First-principles data

MACE-MPA-0+D3(BJ) (machine-learned potential) predicts that LiNaNbO₆Ta [C2] has a unit-cell volume of 260.8 Å³, a number of formula units Z of 2 and a volume per atom of 13.04 Å³. PET-OMAD-S (machine-learned potential) gives BiCaPd [F4̄3m] a unit cell volume (12 atoms) of 299.0 Å³. r2SCAN meta-GGA predicts that ordered K₀.₅Na₀.₅H₂N [Pm] has a cell volume V (8 atoms) of 96.98 Å³. MACE-MPA-0 (machine-learned potential) predicts that BaMg₂P₂ [I4/mmm] has a unit cell volume (Z = 2) of 241.1 Å³. GGA-PBEsol predicts that AlCuPt [Imma] has a unit-cell volume (Z = 4) of 159.5 Å³. GGA-PBEsol gives Al₂CuPt [P3̄m1] a volume of the conventional unit cell of 63.65 Å³, a number of formula units Z of 1 and a volume per atom of 15.91 Å³. r2SCAN meta-GGA gives Ge3N4 [I-43d] a unit cell volume of 315.3 Å³ and a number of formula units Z of 4. GGA-PBEsol gives B1 strontium monotelluride a unit cell volume of 289.5 Å³ and a number of formula units Z of 4. r2SCAN meta-GGA gives VSnO2 [R-3m] a cell volume (hexagonal axes, 12 atoms) of 162.1 Å³ and a volume per atom of 13.51 Å³. r2SCAN meta-GGA predicts that Co2FeGa [Fm-3m] has a unit cell volume (Z = 4) of 183.0 Å³. vdW-DF2 gives Ba2Sn [I4/mmm] a unit cell volume (6 atoms) of 300.2 Å³. r²SCAN+D3(BJ) predicts that Al₃GeSr₂ [Pmm2] has a unit cell volume of 158.8 Å³ and a number of formula units Z of 1. PET-MAD-S 1.6 (machine-learned potential) predicts that ScIn2AlN4 [P3m1] has a cell volume (8 atoms) of 111.8 Å³ and a volume per atom of 13.97 Å³. GGA-PBE gives Al₂GaInN₃P [Pm] a unit cell volume of 125.3 Å³ and a number of atoms in the cell of 8. GGA-PBEsol gives Mg₃Pt₂Sn₂ [R3̄m] a unit-cell volume (hexagonal axes, 21 atoms) of 401.0 Å³. r2SCAN meta-GGA predicts that InGa4As3Sb2 [R3m] has a volume of the conventional unit cell (hexagonal axes) of 790.2 Å³, a number of formula units Z of 3 and a volume per atom of 26.34 Å³. PET-MAD-S 1.6 (machine-learned potential) predicts that CaRbSb [P4/nmm] has a cell volume V (6 atoms) of 244.8 Å³. r2SCAN meta-GGA predicts that Zr5TiN6 [Cmcm] has a unit cell volume of 562.1 Å³, a number of atoms in the cell of 48 and a volume per atom of 11.71 Å³. r2SCAN meta-GGA gives MoNb₅Pt₄ [P4/mmm] a unit cell volume of 167.7 Å³ and a number of atoms in the cell of 10. r²SCAN+D3(BJ) predicts that CuV₃ [Cmmm] has a cell volume of 99.92 Å³, a number of atoms in the cell of 8 and a volume per atom of 12.49 Å³. r2SCAN meta-GGA gives Mg₂NiSi [P6₃/mmc] a unit-cell volume of 124.8 Å³, a number of formula units Z of 2 and a volume per atom of 15.60 Å³. r2SCAN meta-GGA gives ZrIrPt2 [P4/mmm] a conventional cell volume of 63.76 Å³, a number of atoms in the cell of 4 and a volume per atom of 15.94 Å³. r2SCAN meta-GGA predicts that AlGaN₄Sc₂ [C2/m] has a unit-cell volume of 162.3 Å³ and a number of formula units Z of 2. GGA-PBE gives zinc-blende ZnSe a unit cell volume of 188.8 Å³ and a number of formula units Z of 4.